Within DFT-r2SCAN, orthorhombic Ba5(BO3)3(CN) (space group C2221, orthorhombic) is found to have a S_vib(50 K) of 57 J/(mol K), a S_vib(100 K) of 165 J/(mol K), a S_vib(200 K) of 344 J/(mol K), a S_vib(298 K) of 473 J/(mol K), a S_vib(600 K) of 741 J/(mol K) and a S_vib(1000 K) of 963 J/(mol K).
CrNb2O6 (space group C2/c) was studied in r2SCAN+U, where its S_vib(50 K) equals 9.0 J/(mol K), its S_vib(100 K) equals 38.7 J/(mol K), its S_vib(200 K) equals 107.1 J/(mol K), its S_vib(298 K) equals 168.3 J/(mol K), its S_vib(600 K) equals 301.5 J/(mol K) and its S_vib(1000 K) equals 410.4 J/(mol K).
Within DFT-r2SCAN, Mg5Se4S (space group Immm) is found to have a S_vib(50 K) of 22 J/(mol K), a S_vib(100 K) of 94 J/(mol K), a S_vib(200 K) of 224 J/(mol K), a S_vib(298 K) of 314 J/(mol K), a S_vib(600 K) of 482 J/(mol K) and a S_vib(1000 K) of 608 J/(mol K).
RbBa2BiO5 (space group Immm) was studied in DFT-r2SCAN, where its S_vib(50 K) equals 36.9 J/(mol K), its S_vib(100 K) equals 99.9 J/(mol K), its S_vib(200 K) equals 202.5 J/(mol K), its S_vib(298 K) equals 277.2 J/(mol K), its S_vib(600 K) equals 423.0 J/(mol K) and its S_vib(1000 K) equals 534.6 J/(mol K).